Q: What does r2SCAN with HSE06 band edges give for V_Mg in orthorhombic Mg8B5N10I in Imma, no. 74 (site 8i at 0.2 0.25 0.03)?
A: The 0–0 transition energy for electron capture starting from charge state -1 is 1.62 eV, the lattice reorganization energy λ (e⁻ capture, initial q = -1) is 0.63 eV, the mean phonon energy Eph for capture of an electron by the -1 charge state is 111 meV, the lower bound on the HR factor for electron capture at charge -1 is 5.6, the classical ΔEb for nonradiative electron capture at charge -1 is 0.40 eV and the PL peak position for radiative electron capture by the -1 charge state is 1.00 eV.

Task: estimate the r2SCAN result for cubic Hf3ZrN (hafnium zirconium nitride) in Pm-3m, no. 221.
Answer: density of states at the Fermi energy including spin-orbit interaction 0.81 per eV per atom and atomization energy per atom with SOC 6.45 eV per atom